| Crystal | Space group | Functional | Remark | Result |
|---|---|---|---|---|
| Zr2TiGe6 | C222 | r2SCAN+SOC | - | theoretical Eg 0.0 eV |
| Rb3InV2O8 | P-3m1 | r²SCAN | - | vanadium 3d occupation number per atom 3.0; VBM-referenced center of mass of the occupied V 3d partial DOS -2.71 eV; oxygen 2p occupation number per atom 4.9; VBM-referenced center of mass of the occupied O 2p partial DOS -1.67 eV |
| Ba3MgRh2O9 | P63/mmc | r²SCAN | - | formation enthalpy -2.1 eV atom⁻¹ |
| tetragonal TlS | No. 140 | r2SCAN+rVV10 | without LO-TO splitting | highest optical phonon frequency at Γ 304 1/cm |
| ScHfPd₄ | No. 12 | r²SCAN | - | bare intraband plasma frequency ħω_p 4.10 eV; minimum unscreened plasma energy over polarizations 3.92 eV; ħω of the lowest plasmon 10.49 eV; solar absorptivity of the opaque material 48 %; visible light transmission (VLT) through a 10 nm film 41 %; spectral width of the hyperbolic regime 0.00 eV |
| CsVMo₂O₈ | No. 164 | r2SCAN+U | - | size of the V NMR quadrupolar coupling CQ 9.88 MHz; max. NQR freq. (V) 2.11 MHz; electric field gradient (EFG) Vzz at molybdenum nuclei 3.02 ×10²¹ V/m²; electric field gradient asymmetry η at the molybdenum nucleus 0.09; size of the Mo NMR quadrupolar coupling CQ 1.61 MHz; max. NQR freq. (Mo) 0.482 MHz |
| Cr₄ZrN₅ | No. 194 | r²SCAN | - | V/N 10 Å^3/atom |
| ordered Ta₁.₅Nb₀.₅Se | No. 99 | the Boltzmann equation for a metal (on r2SCAN's electron-phonon coupling, with PBEsol's spin-orbit correction) | - | electronic mean free path ℓ at T = 300 K from r²SCAN, with any spin–orbit coupling correction included 2.4 nm; phonon-limited electrical resistivity at 300 K (r2SCAN, including any spin-orbit correction) 149.46 μΩ-cm; electrical resistivity of a square nanowire 8 nm wide at 300 K (r2SCAN, with any SOC correction) 142.4 μΩ-cm; Drude relaxation time at 300 K (r2SCAN, with any spin-orbit correction) 5.3 fs; ratio of the resistivity along the least conductive direction to that along the most conductive 3.45; e-ph-limited resistivity at 300 K, minimised over current direction 114.10 μΩ-cm |